## tungsten molybdenum selenide WMoSe₆ [P4/mmm, No. 123]
LDA results
cell volume (8 atoms): 233.3 Å³

## CrSnF4 [C2/c]
r2SCAN+U results
unit cell volume: 347.0 Å³
number of atoms in the cell: 24
volume per atom: 14.46 Å³

## PdMn₇ intermetallic [Fm-3m, No. 225]
LDA results
remark: doubtful
volume of the conventional unit cell (Z = 4): 339.7 Å³

## barium scandium oxide Ba₂Sc₂O₅ [P4/mmm, No. 123]
rigid-ion Morse (force field) results
unit cell volume: 143.3 Å³
number of atoms in the cell: 9

## terbium cobalt silicide TbCo₂Si₂ [I4/mmm, No. 139]
r²SCAN results
unit cell volume: 144.6 Å³
number of atoms in the cell: 10

## bismuth aluminum oxide BiAlO₃ [R32, No. 155]
MACE-MPA-0 (machine-learned potential) results
volume of the unit cell (hexagonal axes): 374.7 Å³
number of formula units Z: 6

## Pt₅NiZn₄ intermetallic [P4/mmm, No. 123]
MACE-MPA-0 (machine-learned potential) results
volume of the conventional unit cell: 143.3 Å³
number of formula units Z: 1

## yttrium scandium indium nitride YScInN₃ [I4mm, No. 107]
GGA-PBE results
unit cell volume: 158.1 Å³
number of formula units Z: 2
volume per atom: 13.18 Å³

## TaTi₂Mo₅ intermetallic [I4/mmm, No. 139]
r2SCAN+SOC results
unit-cell volume (Z = 2): 253.8 Å³

## Al₄GeO₈ [C2/m, No. 12]
GGA-PBEsol results
volume of the unit cell (26 atoms): 259.2 Å³

## Rb2ZrCl4Br2 [I4/mmm]
GGA-PBEsol results
unit cell volume (Z = 2): 546.8 Å³
volume per atom: 30.38 Å³

## ClF₄NO [I4cm, No. 108]
r2SCAN+D3(BJ)-ATM results
cell volume: 392.0 Å³
number of atoms in the cell: 28

## ScTi4N5 [I4/m]
r²SCAN results
cell volume V: 196.0 Å³
number of atoms in the cell: 20

## samarium indium telluride SmInTe₂ [R-3m, No. 166]
GGA-PBEsol results
conventional cell volume (hexagonal axes): 389.8 Å³
number of formula units Z: 3

## VFe2Ni5 [Fmm2]
r²SCAN results
unit cell volume: 357.1 Å³
number of atoms in the cell: 32
volume per atom: 11.16 Å³

## Li2CaSiSe4 [I-4]
r2SCAN+rVV10 results
unit cell volume (Z = 2): 411.0 Å³

## As₃Cd₂GePSi [P1, No. 1]
r²SCAN results
volume of the unit cell: 191.2 Å³
number of formula units Z: 1

## copper molybdenum selenide CuMoSe₂ [Cm, No. 8]
r²SCAN results
volume of the conventional unit cell (Z = 4): 298.1 Å³

## WRu₂Ga intermetallic [P4/mmm, No. 123]
GGA-PBEsol results
volume of the unit cell: 55.68 Å³
number of atoms in the cell: 4
volume per atom: 13.92 Å³

## CdHgSeTe [R3m, No. 160]
PBE+D3 results
unit cell volume (hexagonal axes): 307.0 Å³
number of formula units Z: 3

## Bi₂Nb₂Se₇Te [Pm, No. 6]
LDA results
cell volume V (12 atoms): 312.6 Å³
volume per atom: 26.05 Å³

## titanium zirconium oxide TiZr₂O₆ [P-3m1, No. 164]
rSCAN results
unit cell volume (Z = 1): 93.39 Å³

## zirconium tungsten sulfide ZrWS₄ [P2/m, No. 10]
optB88-vdW results
cell volume V (6 atoms): 120.9 Å³
volume per atom: 20.15 Å³

## GeO₈TiZr₂ [Cmm2, No. 35]
r²SCAN results
unit cell volume: 271.7 Å³
number of formula units Z: 2